| crystal | space group | system | functional | nuclear quadrupole splitting of Au [mm/s] |
|---|---|---|---|---|
| AuCr4S8 | F-43m | 197Au Mössbauer spectrum | r2SCAN | 0.00 |
| Pd2AuBi | Fm-3m | 197Au Mössbauer spectrum | r2SCAN | 0.00 |